Computed values

[r2SCAN] Sc2InS4 (space group C2/m): unit cell volume = 656.3 Å³, number of atoms in the cell = 28